Simulation summary

* Ga3 N5 Sr3 (P-1): r2SCAN elastic constant (C11) 180 GPa, elastic constant (C12) 75.1 GPa, elastic constant (C13) 55.0 GPa, elastic constant (C22) 166 GPa, elastic constant (C23) 82.7 GPa, elastic constant (C33) 169 GPa
* Bi1 Na2 Sb1 Se4 (I-4m2): HSE06 calculated band gap 0.3 eV
* As1 Ca3 P2 (P-62m): r2SCAN+rVV10 distance to the next valence band 0.00 eV
* Li2PuCl8 (C2/m): r2SCAN+rVV10 shifted to the HSE06 gap calculated onset above band gap 0.03 eV, onset of direct absorption at 10 per μm 3.81 eV, direct absorption at 589 nm 0.00 per μm, efficiency of an ideal solar cell 0.5 μm thick by direct absorption 6.1 %
* SeS7 (P-1): the RPA on formation and cohesion (on r2SCAN's orbitals) formation energy by the RPA 0.04 eV per atom, cohesive energy by the RPA 2.65 eV per atom
* PZT 25/75 (I4mm), diffusion of interstitial lead, ion charge: 2, path: the easiest: HSE06 on a learned potential's paths migration barrier 0.09 eV
* Au1 K5 P2 (P63/mmc): r2SCAN and r2SCAN+rVV10 (remark: has imaginary modes) electronic permittivity 5.24, ionic permittivity 6.23, refractive index 2.29, birefringence 0.548, reflectance below the gap 0.154, electronic polarisability 35.4 Å³ per formula unit
* Ho3 Pr1 S6 (001) (P21/m), terminated by S over HoS, from the bulk band edges: HSE06 (remark: 4f levels left out) surface electron affinity 3.8 eV